First-principles data

Ti(SCN)2Cl2 (space group P-1)
functional: r2SCAN, of the electrons alone
optical anisotropy Δn: 1.080
refractive index n: 2.306